Computed values

r2SCAN predicts that the (11-21) surface plane of Ca₂LaCu₆ (No. 191) (top layer 3 Cu, then Ca₂La) has a surface formation energy of 0.89 J m-2.

TM predicts that the (10-11) surface plane of Pd₂AuSi₄ (No. 166) (film 10.0 angstroms in thickness) (remark: doubtful: it includes the strain energy of another functional's geometry) has a surface formation energy of 1.03 J m-2.

r²SCAN+rVV10 predicts that the (010) surface plane of CdBeTe₂ (No. 29) has a surface formation energy of 0.42 J m-2.

r2SCAN gives the (111) surface plane of Ra₃RuO₆ (No. 12) a surface formation energy of 0.45 J m-2.

r2SCAN gives the (001) surface plane of FePt₂ (No. 139) (film 5.7 angstroms in thickness) a surface formation energy of 1.56 J m-2.

r2SCAN predicts that the (13-3) surface plane of Li₂SnS₃ (No. 15) has a surface formation energy of 0.38 J m-2.

r2SCAN predicts that the (010) surface plane of Mn₃As₂ (No. 12) (top layer Mn₃As₂, then Mn₃As₂) has a surface formation energy of 1.01 J m-2.

r2SCAN gives the (100) surface plane of ScCrO₄ (No. 141) (top layer O, then ScCrO₂) a surface formation energy of 0.60 J m-2.

r²SCAN+rVV10 predicts that the (211) surface plane of tetragonal AgInS₂ has a surface formation energy of 0.68 J m-2.

r2SCAN predicts that the (10-1) surface of Cs4Fe2O5 (C2/c) has a surface formation energy of 0.22 J m-2.

r2SCAN gives the (21-31) surface plane of Sm₃FeAlS₇ (No. 173) a surface formation energy of 0.75 J m-2.

r2SCAN predicts that the (211) surface plane of B2 PdCu (No. 221) has a surface formation energy of 1.81 J m-2.